jadarite (NaLiHSiB3O8) | revPBE+D3 | aggregate shear modulus: 35.8 GPa | Young's modulus of a randomly oriented polycrystal: 90.8 GPa | isotropic Poisson ratio ν: 0.269 | C11: 131 GPa | C12: 40.9 GPa | C13: 18.8 GPa